First-principles data

Formula, Symmetry, Functional, ρ_calc [g/cm³], Formation energy with respect to competing phases [meV per atom], Cohesive energy per atom [eV atom⁻¹]
BaMg₄GeSb₂, R-3m, r²SCAN, 4.04, 16, 2.95